DFT results

Crystal & Space group & Method & Result \\
\hline
Al6TaHf & P4/mmm, tetragonal & DFT (r2SCAN) & energy above hull 8 meV/atom; cohesive energy 4.88 eV/atom; states at Fermi level 0.20 per eV per atom; unenhanced Sommerfeld coefficient 3.76 mJ/(mol K²); density 6.64 g/cm³; formation energy with spin-orbit coupling -0.395 eV/atom \\
Ru3CoMn4 & P4/mmm, tetragonal & DFT (r2SCAN) & energy above hull 26 meV/atom; cohesive energy 4.69 eV/atom; states at Fermi level 0.63 per eV per atom; unenhanced Sommerfeld coefficient 11.84 mJ/(mol K²); density 9.30 g/cm³ \\
GaIr4MgSc2 & P4/mmm, tetragonal & DFT (r2SCAN) & energy above hull 4 meV/atom; cohesive energy 5.96 eV/atom; states at Fermi level 0.31 per eV per atom; unenhanced Sommerfeld coefficient 5.84 mJ/(mol K²); density 12.9 g/cm³; formation energy with spin-orbit coupling -0.802 eV/atom \\
V5As4 & I4/m, tetragonal & DFT (r2SCAN) & energy above hull 36 meV/atom; cohesive energy 4.47 eV/atom; states at Fermi level 0.49 per eV per atom; unenhanced Sommerfeld coefficient 10.35 mJ/(mol K²); density 6.59 g/cm³ \\
big-cube Cu2Zr4O & - & DFT (r2SCAN) & energy above hull 0.0 meV/atom; cohesive energy 5.75 eV/atom; states at Fermi level 0.57 per eV per atom; unenhanced Sommerfeld coefficient 9.45 mJ/(mol K²); density 7.31 g/cm³ \\
Ba6Pd2PtAu & R3 & DFT (r2SCAN) & energy above hull 42 meV/atom; cohesive energy 3.54 eV/atom; states at Fermi level 0.65 per eV per atom; unenhanced Sommerfeld coefficient 15.4 mJ/(mol K²); density 5.82 g/cm³; formation energy with spin-orbit coupling -0.567 eV/atom \\
Ga3Y3Si & Imm2, orthorhombic & DFT (r2SCAN) & energy above hull 33 meV/atom; cohesive energy 4.44 eV/atom; states at Fermi level 0.44 per eV per atom; unenhanced Sommerfeld coefficient 7.28 mJ/(mol K²); density 5.42 g/cm³ \\
AlZn2Mg4 & R-3m, rhombohedral & DFT (r2SCAN) & energy above hull 94 meV/atom; cohesive energy 1.90 eV/atom; states at Fermi level 0.37 per eV per atom; unenhanced Sommerfeld coefficient 6.02 mJ/(mol K²); density 3.11 g/cm³ \\